[r2SCAN+rVV10 with HSE06 band edges] K2Mg2AsP [P4mm, no. 99], carbon on the phosphorus site: transition level above valence band (0/-1) = 1.20 eV, transition level below conduction band (0/-1) = 1.07 eV
[DD-RSH-CAM] Ti3O3N2 [Cmcm, no. 63], oxygen monovacancy, 8f lattice site located at 0, 0.04, 0.12 (remark: further charges may be stable): transition level above valence band (+2/+1) = 2.89 eV, transition level below conduction band (+2/+1) = 0.35 eV
[HSE] KNaSmTaO5 [P4/nmm, no. 129], tungsten on the tantalum site (remark: 4f levels left out): transition level above valence band (+1/0) = 3.72 eV, transition level below conduction band (+1/0) = 1.36 eV, transition level above valence band (0/-1) = 5.05 eV, transition level below conduction band (0/-1) = 0.03 eV
[r2SCAN+rVV10 with HSE06 band edges] Bi2Se2S [Pnma, no. 62], nitrogen on the selenium site, 4c site (0.22, 0.25, 0.3): transition level above valence band (+1/-1) = 0.23 eV, transition level below conduction band (+1/-1) = 1.31 eV
[r2SCAN with HSE06 band edges] Mg2B24C [P-4n2, no. 118], interstitial hydrogen atom: transition level above valence band (+1/0) = 2.35 eV, transition level below conduction band (+1/0) = 1.04 eV, transition level above valence band (0/-1) = 2.87 eV, transition level below conduction band (0/-1) = 0.52 eV
[PBE0] sinoite (disilicon dinitride oxide), silicon monovacancy paired with a nitrogen monovacancy (remark: v_N–v_Si can rearrange into a lower defect): transition level above valence band (+2/+1) = 0.79 eV, transition level above valence band (+1/0) = 1.34 eV
[PBE0] monoclinic zirconium(IV) oxide, silicon on the zirconium site paired with calcium on the zirconium site (remark: some electrons of Ca_Zr–Si_Zr(-3) may be the host's own): transition level above valence band (-2/-3) = 5.53 eV
[DD-RSH-CAM] CuNiSbS3 [P2_12_12_1, no. 19], nickel-on-antimony antisite (remark: further charges may be stable): transition level above valence band (0/-1) = 0.46 eV, transition level below conduction band (0/-1) = 1.31 eV
[r2SCAN with HSE06 band edges] HgBeS2 [Pna21], interstitial H (remark: further charges may be stable): transition level above valence band (+1/-1) = 2.19 eV, transition level below conduction band (+1/-1) = 0.38 eV
[r2SCAN with HSE06 band edges] HfO2 [Pca21], P on O's site, site 4a at 0.13 0.43 0.36 (remark: further charges may be stable): transition level above valence band (+3/+1) = 2.74 eV, transition level below conduction band (+3/+1) = 3.34 eV, transition level above valence band (+1/0) = 3.18 eV, transition level below conduction band (+1/0) = 2.90 eV, transition level above valence band (0/-1) = 3.26 eV, transition level below conduction band (0/-1) = 2.83 eV
[HSE] moly disulfide [P6_3/mmc, no. 194], interstitial hydrogen atom (remark: The perfect crystal gains by a distortion that a defect or a carrier set off in another calculation, so it is probably unstable at 0 K, and these numbers are for the undistorted form): transition level above valence band (+1/0) = 1.33 eV, transition level below conduction band (+1/0) = 0.41 eV, transition level above valence band (0/-1) = 1.57 eV, transition level below conduction band (0/-1) = 0.17 eV
[HSE] zinc-blende GaP [F-43m], Te on P's site next to Te on P's site (remark: the host may rearrange around Te_P–Te_P(0)): transition level above valence band (+2/0) = 1.93 eV, transition level below conduction band (+2/0) = 0.30 eV
[DD-RSH-CAM] copper zinc tin sulphide [I-42m, no. 121], aluminum on the zinc site: transition level above valence band (+1/0) = 1.54 eV, transition level below conduction band (+1/0) = 0.02 eV
[r2SCAN with HSE06 band edges] AcSF [P4/nmm, no. 129], chlorine on the sulfur site (remark: Its formation energy is below zero at every Fermi level, so either the crystal takes up this defect in bulk, or a competing phase that would limit it isn't listed): transition level above valence band (+1/0) = 2.89 eV, transition level below conduction band (+1/0) = 0.02 eV
[HSE] Cu2CdGeTeS3 [Cm, no. 8], cadmium monovacancy: transition level above valence band (0/-2) = 0.32 eV, transition level below conduction band (0/-2) = 0.88 eV
[HSE] Cu2Ga2TeS3 [C2, no. 5], magnesium on the copper site (remark: further charges may be stable): transition level above valence band (+1/-1) = 1.66 eV, transition level below conduction band (+1/-1) = 0.11 eV
[PBE0] hafnium zirconate [Pc, no. 7], yttrium on the zirconium site paired with yttrium on the zirconium site, ordered mixed crystal (remark: the host may rearrange around Y_Zr–Y_Zr(+1)): transition level above valence band (+1/0) = 0.97 eV
[HSE] C15H10Cl2O [P-1], C vacancy, site 2i at 0.42 0.48 0.32: transition level above valence band (+1/0) = 0.02 eV, transition level below conduction band (+1/0) = 2.94 eV
[HSE] alpha-Al2O3 [R-3c], F on O's site next to Hf on Al's site (remark: some electrons of F_O–Hf_Al(-3) may be the host's own): transition level above valence band (-2/-3) = 7.78 eV, transition level below conduction band (-2/-3) = 0.32 eV
[HSE] BaSO4 [Pnma], F on O's site, site 4c at 0.19 0.25 0.55: transition level above valence band (+1/-1) = 3.50 eV, transition level below conduction band (+1/-1) = 4.62 eV
[r2SCAN with HSE06 band edges] post-perovskite MgGeO3 [Cmcm], Ge on Mg's site (remark: further charges may be stable): transition level above valence band (+2/0) = 2.91 eV, transition level below conduction band (+2/0) = 1.82 eV
[HSE] cubic yttrium sesquioxide [Ia-3, no. 206], germanium on the yttrium site paired with aluminum on the yttrium site: transition level above valence band (+2/+1) = 0.92 eV, transition level below conduction band (+2/+1) = 4.73 eV, transition level above valence band (+1/-1) = 3.59 eV, transition level below conduction band (+1/-1) = 2.07 eV
[HSE] praseodymium oxide bromide [P4/nmm, no. 129], praseodymium monovacancy (remark: 4f levels left out): transition level above valence band (+3/+2) = 0.55 eV, transition level below conduction band (+3/+2) = 4.97 eV, transition level above valence band (+2/+1) = 0.70 eV, transition level below conduction band (+2/+1) = 4.83 eV, transition level above valence band (+1/-1) = 1.45 eV, transition level below conduction band (+1/-1) = 4.08 eV
[HSE] BaSr2GaO4F [I4/mcm], N on O's site: transition level above valence band (0/-1) = 2.64 eV, transition level below conduction band (0/-1) = 3.09 eV
[DD-RSH-CAM] AgBiP2S6 [P-1, no. 2], nitrogen on the sulfur site, Wyckoff 2i, at 0.32 0.3 0.03 in direct coordinates (remark: further charges may be stable): transition level above valence band (+1/-1) = 0.14 eV, transition level below conduction band (+1/-1) = 2.04 eV
[r2SCAN+rVV10 with HSE06 band edges] Ca5Ga2Sb6 [Pbam, no. 55], gallium monovacancy: transition level above valence band (+1/0) = 0.36 eV, transition level below conduction band (+1/0) = 0.01 eV
[r2SCAN with HSE06 band edges] YVO4 [Cmcm], interstitial Y (remark: further charges may be stable): transition level above valence band (+3/+2) = 3.17 eV, transition level below conduction band (+3/+2) = 1.70 eV, transition level above valence band (+2/+1) = 3.59 eV, transition level below conduction band (+2/+1) = 1.29 eV
[r2SCAN with HSE06 band edges] tri-α-PbO2-type zinc tantalate, tantalum monovacancy, 4c site (0, 0.78, 0.25): transition level above valence band (+3/+2) = 1.03 eV, transition level below conduction band (+3/+2) = 3.62 eV, transition level above valence band (0/-1) = 1.62 eV, transition level below conduction band (0/-1) = 3.03 eV, transition level above valence band (-1/-5) = 1.66 eV, transition level below conduction band (-1/-5) = 2.99 eV
[HSE] alpha-platinic oxide [P6_3mc, no. 186], interstitial copper atom (remark: further charges may be stable): transition level above valence band (+1/0) = 2.34 eV, transition level below conduction band (+1/0) = 0.71 eV
[HSE] Ba5Se4S [Immm, no. 71], interstitial hydrogen atom: transition level above valence band (+1/-1) = 1.89 eV, transition level below conduction band (+1/-1) = 0.94 eV
[HSE] CuGaSeS [I212121], Pr on Cu's site (remark: further charges may be stable; 4f levels left out): transition level above valence band (+2/0) = 1.28 eV, transition level below conduction band (+2/0) = 0.46 eV
[HSE] strontium lanthanum gallate [I4mm, no. 107], oxygen monovacancy, Wyckoff position 4b at (0, 0.5, 0.15) (remark: further charges may be stable): transition level above valence band (+2/+1) = 3.22 eV, transition level below conduction band (+2/+1) = 1.56 eV, transition level above valence band (+1/0) = 3.31 eV, transition level below conduction band (+1/0) = 1.48 eV